Simulation summary

Formula; Symmetry; Functional; Remark; Result
MnNiSe2; R-3m; DFT-PBEsol; doubtful; magnetic moment per formula unit 3.09 μB
tetragonal Ni9CuSb2; No. 123; DFT-r2SCAN; -; total magnetization 1.50 μB per formula unit